Computed values

Within PET-OMat-S (machine-learned potential), zinc-blende CdSe (space group F-43m) is found to have a unit cell volume (8 atoms) of 239.2 Å³.